Calculated properties

Task: estimate the WC result for HfScCu (I4mm) (on the lattice of HfTiCu).
Answer: D(E) averaged from about 0.2 eV below to about 0.2 eV above EF 1.250 states/eV per atom and mean Fermi speed 2.261 10⁵ m/s